Crystal & Space group & Case & Method & Remark & Result \\
\hline
CeMn4S8 & No. 166 & - & r2SCAN meta-GGA & - & N(EF) 0.42 per eV per atom \\
RbKAgH3 & P21/m & - & r2SCAN shifted to the HSE06 gap & - & refractive index at 589 nm normal to the ab plane 1.74; refractive index for 589 nm light polarised parallel to the a-axis 1.88; index of refraction along b at a wavelength of 589 nm 1.89 \\
CoCu2Al3 & C2/m & - & MACE-MPA-0 (machine-learned potential) & - & cell volume per atom 13 Å^3/atom \\
CsFeI4 (cesium tetraiodoferrate(III)) & No. 14 & - & r2SCAN+U+rVV10 & - & ΔHf -0.8 eV per atom \\
Ca3Si8P14 & No. 14 & hydrogen interstitial (H_i), at the allowed chemical potentials that minimize its formation energy & r2SCAN with HSE06 band edges & - & defect formation energy at the valence band maximum (q = +1) 0.28 eV; defect formation energy at the valence band maximum (q = -1) 2.37 eV \\
CeTi2O6 & C2/c & - & r2SCAN meta-GGA & - & root-mean-square displacement of oxygen atoms along a at 298 K 0.084 Å; square root of the b-axis mean-square displacement of O at 298 K 0.083 Å; √⟨u_c²⟩ of O at 298 K 0.080 Å \\
Y6Co4AgAu & No. 139 & - & PBEsol+DMFT & - & computed VBM–CBM gap 0.0 eV \\
KAlP2S6 & Fdd2 & - & HSE06 hybrid DFT & - & computed smallest valence-to-conduction band separation at the same k-point 3.62 eV; computed fundamental gap including spin–orbit effects 3.55 eV \\
Al4BAs3Sb2 & No. 160 & - & r2SCAN+D3(BJ)-ATM & - & computed VBM–CBM gap 0.0 eV \\
SrScGa & No. 129 & - & r2SCAN meta-GGA & - & (ρλ)_max (worst transport axis) 700 ×10⁻¹⁶ Ω m² \\
In2Se5 & No. 12 & - & rev-vdW-DF2 & - & cell volume per atom 27 Å^3/atom \\
Cr3Ga & No. 225 & - & DFT (PBEsol) & - & wavenumber of the lowest-lying optical phonon at the Brillouin zone centre (negative if imaginary) 177.7 cm-1 \\
Ni5Rh2Pt2 & No. 12 & - & r2SCAN meta-GGA & - & density of states at the Fermi level with spin-orbit coupling 1.01 per eV per atom; cohesive energy Ec including the spin-orbit interaction 4.89 eV per atom \\
MgSc6SnN8 & No. 111 & substitutional sulfur on the nitrogen site (S_N) (next to 1 Mg and 3 Sc), on 1 of 16 sublattice sites & MACE-MPA-0 (machine-learned potential) & - & ΔE_sub 0.2 eV \\
PdNiAgIn2 & No. 156 & - & HSE06 hybrid DFT & - & wavenumber of the lowest-lying optical phonon at the Brillouin zone centre (negative if imaginary) 88.93 cm-1 \\
Y2PtSi3 & No. 69 & - & r2SCAN meta-GGA & - & real part ε1 of the complex permittivity for 633 nm light 10; imaginary permittivity ε″ at 633 nm 20 \\
Sr2AgIn8 & No. 123 & - & r2SCAN meta-GGA & - & N(EF) 0.50 per eV per atom \\
Sr3Be3SbAs2H3 & No. 146 & - & DFT-LDA & - & computed VBM–CBM gap 1.4 eV \\
KPdPS4 & P42/mnm & - & r2SCAN+rVV10 & - & mean atoms-in-molecules (AIM) basin volume for K 22.1 Å³; mean atoms-in-molecules (AIM) basin volume for Pd 22.6 Å³; mean atoms-in-molecules (AIM) basin volume for P 10.5 Å³; mean atoms-in-molecules (AIM) basin volume for S 32.0 Å³ \\
La2Y3ScS9 & No. 156 & - & M06-HF & - & computed smallest direct gap 6.850 eV \\
MgAl2B2O7 & No. 155 & - & HSE12s & - & computed smallest direct gap 6.827 eV \\
Ta3WRu2 & No. 123 & - & r2SCAN meta-GGA & - & shortest Ta–Ru bond length 2.72 Å; shortest Ta–W bond length 2.74 Å \\
LaMnOSe2 & No. 12 & - & r2SCAN meta-GGA & - & mean phonon frequency ⟨ω⟩ for La atoms 117 cm-1; mean phonon frequency ⟨ω⟩ for Mn atoms 190 cm-1; mean phonon frequency ⟨ω⟩ for O atoms 343 cm-1; mean phonon frequency ⟨ω⟩ for Se atoms 127 cm-1 \\
TiCu2Ge & P4/mmm & - & r2SCAN meta-GGA & - & unit-cell edge length a 3.686 Å; unit-cell edge length c 4.001 Å; mass density 7.560 g/cm3; average distance from each atom to its closest neighbor 2.607 Å \\
Y6As2P3S & No. 12 & - & r2SCAN meta-GGA & - & hyperbolic spectral bandwidth Δ(ħω) 0.00 eV; interband ε2 averaged over 800–2500 nm 0.67 \\
VB3 & R-3m & (20-25) surface & r2SCAN meta-GGA & - & surface energy per unit area 2.9 J/m2 \\
ordered BeSn0.5Si0.5As2 & No. 82 & - & DFT-LDA & doubtful: it includes the strain energy of another functional's geometry & ΔHf -0.2 eV per atom \\
VCoRuAl & No. 216 & - & r2SCAN meta-GGA & - & imaginary part of the dielectric constant due to interband transitions at 0.5 eV 40; imaginary part of the dielectric constant due to interband transitions at 0.75 eV 22; imaginary part of the dielectric constant due to interband transitions at 1 eV 15; imaginary part of the dielectric constant due to interband transitions at 1.25 eV 20; imaginary part of the dielectric constant due to interband transitions at 1.5 eV 23; imaginary part of the dielectric constant due to interband transitions at 2 eV 28 \\
rutile ruthenium dioxide & - & (101) surface, terminated by O over Ru & r2SCAN meta-GGA & - & site-projected magnetic moment of the outermost Ru atoms 0.61 μ_B \\
Ni3S4 (trinickel tetrasulfide) & No. 12 & - & r2SCAN meta-GGA & - & N(EF) 0.49 per eV per atom \\
InSb (110) with a PtO2 (110) overlayer & - & - & r2SCAN+rVV10 with HSE06 band edges & - & VBM of the film relative to the substrate -1.13 eV; CBM of the film relative to the substrate 0.90 eV \\
MnV(PO4)2 & No. 1 & - & HSE06 hybrid DFT & - & computed VBM–CBM gap 1.9 eV \\